Calculated properties

With r²SCAN, we obtain for InRhSc (#62) an average atomic basin volume of scandium from Bader analysis of 11.6 Å^3, an average atomic basin volume of rhodium from Bader analysis of 24.8 Å^3 and an average atomic basin volume of indium from Bader analysis of 21.1 Å^3.

Calculations on UBaCsCl6 (#163) with r2SCAN+U yield an average atomic basin volume of cesium from Bader analysis of 40.6 Å^3, an average atomic basin volume of barium from Bader analysis of 28.4 Å^3, an average atomic basin volume of uranium from Bader analysis of 22.0 Å^3 and an average atomic basin volume of chlorine from Bader analysis of 37.9 Å^3.

With r2SCAN+rVV10, we obtain for C20H12N2O8 (#2) an average atomic basin volume of carbon from Bader analysis of 9.2 Å^3, an average atomic basin volume of hydrogen from Bader analysis of 4.1 Å^3, an average atomic basin volume of oxygen from Bader analysis of 17.9 Å^3 and an average atomic basin volume of nitrogen from Bader analysis of 13.4 Å^3.

Calculations on GaBiCs2Br6 (#87) with r2SCAN+rVV10 yield an average atomic basin volume of cesium from Bader analysis of 42.1 Å^3, an average atomic basin volume of bismuth from Bader analysis of 22.0 Å^3, an average atomic basin volume of gallium from Bader analysis of 19.4 Å^3 and an average atomic basin volume of bromine from Bader analysis of 40.7 Å^3.

With r²SCAN, we obtain for RhNi2Sr2 (#71) an average atomic basin volume of strontium from Bader analysis of 19.0 Å^3, an average atomic basin volume of nickel from Bader analysis of 19.4 Å^3 and an average atomic basin volume of rhodium from Bader analysis of 26.5 Å^3.

Calculations on Co3Se4O10Cl2 (#12) with r2SCAN+U yield an average atomic basin volume of cobalt from Bader analysis of 9.7 Å^3, an average atomic basin volume of selenium from Bader analysis of 15.8 Å^3, an average atomic basin volume of chlorine from Bader analysis of 25.9 Å^3 and an average atomic basin volume of oxygen from Bader analysis of 14.1 Å^3.

With r²SCAN, we obtain for AlMn2TiC2 (#194) an average atomic basin volume of titanium from Bader analysis of 7.8 Å^3, an average atomic basin volume of manganese from Bader analysis of 11.2 Å^3, an average atomic basin volume of aluminum from Bader analysis of 14.5 Å^3 and an average atomic basin volume of carbon from Bader analysis of 10.4 Å^3.

Calculations on MgCuSn (P63mc) with r²SCAN yield an average atomic basin volume of magnesium from Bader analysis of 6.7 Å^3, an average atomic basin volume of copper from Bader analysis of 20.4 Å^3 and an average atomic basin volume of tin from Bader analysis of 31.2 Å^3.

Calculations on GaLaP (#12) with r2SCAN+rVV10 yield an average atomic basin volume of lanthanum from Bader analysis of 22.2 Å^3, an average atomic basin volume of gallium from Bader analysis of 23.5 Å^3 and an average atomic basin volume of phosphorus from Bader analysis of 28.7 Å^3.

Calculations on Ni10HfLa (#47) with r²SCAN yield an average atomic basin volume of lanthanum from Bader analysis of 19.1 Å^3, an average atomic basin volume of hafnium from Bader analysis of 13.6 Å^3 and an average atomic basin volume of nickel from Bader analysis of 12.5 Å^3.

Calculations on NbSrH5 (#58) with r²SCAN yield an average atomic basin volume of strontium from Bader analysis of 18.9 Å^3, an average atomic basin volume of niobium from Bader analysis of 14.0 Å^3 and an average atomic basin volume of hydrogen from Bader analysis of 9.0 Å^3.

With r²SCAN, we obtain for Rh3Pr2Ge (#166) an average atomic basin volume of praseodymium from Bader analysis of 18.8 Å^3, an average atomic basin volume of rhodium from Bader analysis of 19.5 Å^3 and an average atomic basin volume of germanium from Bader analysis of 16.6 Å^3.

Calculations on C30H36Cl4Mn2N6 (P-1) with r2SCAN+rVV10 yield an average atomic basin volume of nitrogen from Bader analysis of 11.7 Å^3, an average atomic basin volume of hydrogen from Bader analysis of 6.5 Å^3, an average atomic basin volume of manganese from Bader analysis of 12.2 Å^3, an average atomic basin volume of carbon from Bader analysis of 9.5 Å^3 and an average atomic basin volume of chlorine from Bader analysis of 36.8 Å^3.

Calculations on SnBi4Se7 (#164) with r2SCAN+rVV10 yield an average atomic basin volume of bismuth from Bader analysis of 24.4 Å^3, an average atomic basin volume of tin from Bader analysis of 23.0 Å^3 and an average atomic basin volume of selenium from Bader analysis of 32.0 Å^3.

Calculations on LaCuAl5 (P4/mmm) with r²SCAN yield an average atomic basin volume of lanthanum from Bader analysis of 21.6 Å^3, an average atomic basin volume of copper from Bader analysis of 24.4 Å^3 and an average atomic basin volume of aluminum from Bader analysis of 17.6 Å^3.

With r²SCAN, we obtain for Zr3NiPtAuZn3 (P-6) an average atomic basin volume of zirconium from Bader analysis of 14.2 Å^3, an average atomic basin volume of nickel from Bader analysis of 18.1 Å^3, an average atomic basin volume of platinum from Bader analysis of 24.7 Å^3, an average atomic basin volume of gold from Bader analysis of 22.8 Å^3 and an average atomic basin volume of zinc from Bader analysis of 14.9 Å^3.

Calculations on RuAm2LiO6 (#14) with r²SCAN yield an average atomic basin volume of lithium from Bader analysis of 2.9 Å^3, an average atomic basin volume of americium from Bader analysis of 16.3 Å^3, an average atomic basin volume of ruthenium from Bader analysis of 9.8 Å^3 and an average atomic basin volume of oxygen from Bader analysis of 12.0 Å^3.

With r²SCAN, we obtain for IrRhCo (#44) an average atomic basin volume of cobalt from Bader analysis of 9.9 Å^3, an average atomic basin volume of rhodium from Bader analysis of 13.7 Å^3 and an average atomic basin volume of iridium from Bader analysis of 15.6 Å^3.

With r²SCAN, we obtain for SnAgY3Se7 (#173) an average atomic basin volume of silver from Bader analysis of 19.4 Å^3, an average atomic basin volume of yttrium from Bader analysis of 15.9 Å^3, an average atomic basin volume of tin from Bader analysis of 18.4 Å^3 and an average atomic basin volume of selenium from Bader analysis of 30.2 Å^3.

With r²SCAN, we obtain for RuNi3B2 (#12) an average atomic basin volume of nickel from Bader analysis of 9.8 Å^3, an average atomic basin volume of ruthenium from Bader analysis of 13.0 Å^3 and an average atomic basin volume of boron from Bader analysis of 6.8 Å^3.

Calculations on PtPd6Mn2 (#12) with r²SCAN yield an average atomic basin volume of manganese from Bader analysis of 10.7 Å^3, an average atomic basin volume of palladium from Bader analysis of 15.8 Å^3 and an average atomic basin volume of platinum from Bader analysis of 18.1 Å^3.

With r²SCAN, we obtain for Pd2BaS4 (#11) an average atomic basin volume of barium from Bader analysis of 26.7 Å^3, an average atomic basin volume of palladium from Bader analysis of 19.4 Å^3 and an average atomic basin volume of sulfur from Bader analysis of 23.0 Å^3.

Calculations on AlAg2Mg (#123) with r²SCAN yield an average atomic basin volume of magnesium from Bader analysis of 6.1 Å^3, an average atomic basin volume of silver from Bader analysis of 25.4 Å^3 and an average atomic basin volume of aluminum from Bader analysis of 11.0 Å^3.

Calculations on Pd8MgLa3 (#160) with r²SCAN yield an average atomic basin volume of magnesium from Bader analysis of 8.4 Å^3, an average atomic basin volume of lanthanum from Bader analysis of 21.0 Å^3 and an average atomic basin volume of palladium from Bader analysis of 20.1 Å^3.